DFT results

r²SCAN+rVV10 gives CsEuI$_3$ (P4/mbm) an ab-plane hole mass of 17 m₀.
hybrid DFT (HSE06) predicts that LiLa2RuO6 (P21/c) (+1% uniaxial strain along [100]) has a net magnetization of 0.30 μ_B/atom.
r²SCAN+rVV10 with HSE06 band edges gives a H interstitial (H$_{i}$) in In$_2$GeSe (I-42d) (growth conditions most conducive to defect formation) a formation energy for E$_F$ in the middle of the band gap of 1.04 eV.
DFT (r2SCAN) predicts that Sr$_2$Zn (I4/mmm) has a mass density of 3.567 g/cm3, a mean nearest-neighbour (NN) spacing of 3.358 angstrom, a length of lattice vector a of 3.952 angstrom, a c lattice constant of 14.35 angstrom and a mean distance d$_{avg}$ of the 8 nearest atoms from the Zn site of 3.358 angstrom.
DFT (r2SCAN) predicts that Ag$_2$PdSnF$_8$ (P-1) has a bulk-to-shear modulus ratio of 4.00, a longitudinal speed of sound of 2.84 km/s, a shear-wave speed c$_s$ of 1.23 km/s, a mean sound speed of 1.39 km/s, a Debye temperature (Θ$_D$) of 167 K and a lower limit of lattice thermal conductivity of 0.48 W m-1 K-1.
r²SCAN+rVV10 with HSE06 band edges gives ScAl$_3$N$_4$(010) [Cm] [wurtzite (11-20)]/CaGeN$_2$(100) [I-42d] an E$_v$(ScAl$_3$N$_4$) - E$_v$(CaGeN$_2$) of -0.73 eV and an E$_c$(ScAl$_3$N$_4$) - E$_c$(CaGeN$_2$) of 0.30 eV.
r²SCAN+rVV10 predicts that YbUTe$_4$ (Imm2) has a net magnetization of 0.00 μ_B/atom.
DFT (r2SCAN) predicts that MoNiRu (P2$_1$/m) has an elastic modulus c$_{46}$ of 2.1 GPa.
HSE06 + spin-orbit coupling gives valence-band holes in hexagonal zinc thioindate (P-3m1) a Seebeck coefficient (1e+18 cm⁻³ doping, 600 K) of 723 μV/K, a Seebeck coefficient (1e+19 cm⁻³ doping, 600 K) of 526 μV/K, a Seebeck coefficient (1e+20 cm⁻³ doping, 600 K) of 327 μV/K and a Seebeck coefficient (1e+21 cm⁻³ doping, 600 K) of 130 μV/K.
DFT (r2SCAN) predicts that Y$_2$CoZnC (P4/mmm) has a shear modulus μ of 59.7 GPa, a Young's modulus E of 149 GPa, a Poisson's ratio ν of 0.25, a mass density of 5.78 g/cm3, a K of 98.6 GPa and an A$_U$ of 1.1.
DFT (r2SCAN) predicts that Mg$_2$IrGa$_3$ (P6$_3$/mmc) has a size of the Ga NMR quadrupolar coupling C$_Q$ of 32.1 MHz and a highest nuclear quadrupole resonance frequency of gallium of 17.3 MHz.
r²SCAN with HSE06 band edges predicts that S vacancy in Mg4HgS5 (R3m) (site 3a at 0 0 0.95, in the growth that favours it most) (remark: further charges may be stable) has a formation energy for E$_F$ in the middle of the band gap of 0.85 eV.